Simulation summary

Compound; Space group; System; Method; Result
CaLiRb2Cl5; Cmc2_1; -; hybrid DFT (HSE06); "theoretical smallest direct gap 6.56 eV; theoretical band gap with SOC 6.54 eV"
α-Si3N4; P31c; -; DFT (r2SCAN); "C11 435 GPa; C12 148 GPa; C13 129 GPa; C33 476 GPa; C44 137 GPa; C15 -14.7 GPa"
bixbyite In2O3; -; V_O-Zr_In; hybrid DFT (HSE06); "pair binding energy (positive = bound) for Fermi level at the host's own trapped hole's level -1.00 eV; pair binding energy (positive = bound) for EF at midgap -1.00 eV; pair binding energy (positive = bound) for EF at the CBM -0.57 eV; pair binding energy (positive = bound) for neutral pair from neutral constituents -0.57 eV"
Th2AcCs3Te6; C2/m; -; r²SCAN+rVV10; "number of 5f electrons per thorium atom in filled states 0.5; EF-referenced center of mass of the occupied Th 5f partial DOS -2.75 eV; number of 5s electrons per tellurium atom in filled states 1.7; EF-referenced center of mass of the occupied Te 5s partial DOS -11.96 eV; number of 5p electrons per tellurium atom in filled states 4.6; EF-referenced center of mass of the occupied Te 5p partial DOS -3.47 eV"
PdNi2F8; C2/m; -; r²SCAN+U; "bulk/shear modulus ratio 2.57; longitudinal sound velocity 5.16 km s⁻¹; transverse acoustic velocity 2.61 km s⁻¹; Debye velocity 2.93 km s⁻¹; Debye temp. 385 K; glass limit of κ_lat 1.1 W/m-K"
PtBa6O5; C2/m; -; r²SCAN shifted to the HSE06 gap; "direct optical absorption onset E_onset at 1 μm⁻¹ 3.03 eV; theoretical onset energy in excess of the band gap Eg 0.07 eV; direct optical absorption onset E_onset at 10 μm⁻¹ 3.24 eV; α_dir(589 nm) 0.00 per μm; theoretical maximum power conversion efficiency of a 0.5 μm thick solar cell from direct absorption 4.1 %"
B3PAsSb; Cm; [100] axis strained uniaxially by -1.6%; DFT (r2SCAN); "strain energy 3.880 meV/atom; σ (uniaxial, tension positive) -5.399 GPa"
NiAgBr4; P2/m; -; r²SCAN+U+rVV10; "number of 4d electrons per silver atom in filled states 9.7; EF-referenced center of mass of the occupied Ag 4d partial DOS -3.43 eV; number of 3d electrons per nickel atom in filled states 8.3; EF-referenced center of mass of the occupied Ni 3d partial DOS -3.93 eV; number of 4p electrons per bromine atom in filled states 5.4; EF-referenced center of mass of the occupied Br 4p partial DOS -2.55 eV"